Mg<sub>3</sub>MoN<sub>4</sub> [Pmn2<sub>1</sub>, #31] by HSE06 -> HSE06 hole complexity factor 2.6, smallest eigenvalue of the HSE06 hole effective mass tensor 1.48 m₀, HSE06 hole effective mass along the heaviest direction 2.73 m₀, minimum vertical separation between the two highest valence bands near the VBM (HSE06) 0.00 eV, assured hole Fermi surface complexity factor (HSE06) 1.0, assured DOS mass m<sub>d</sub>* for holes from HSE06 1.89 m₀